DFT results

Within HSE, the sodium lead lanthanum selenide NaPb2LaSe4 (space group P2/m) is found to have a calculated band gap of 1.9 eV.
Within HSE, the sodium thallium nickel oxide Na2TlNiO4 (space group P2/m) is found to have a calculated band gap of 1.2 eV.